Compound & Symmetry & Method & Remark & Highest zone-center phonon [cm-1] \\
\hline
Na$_{3}$SbO$_{3}$ & I-43m & r²SCAN & without LO-TO splitting & 672 \\
NaCdBi & F-43m & PET-MAD-S 1.6 (machine-learned potential) & without LO-TO splitting & 162 \\
NiAg$_{2}$Cu$_{5}$ & Pmmm & EAM (force field) & doubtful: it relaxed to a cell whose proportions differ from the given one's by over 8%; without LO-TO splitting & 250 \\
SrLaSbTe & R3m & r2SCAN+rVV10 & without LO-TO splitting & 146 \\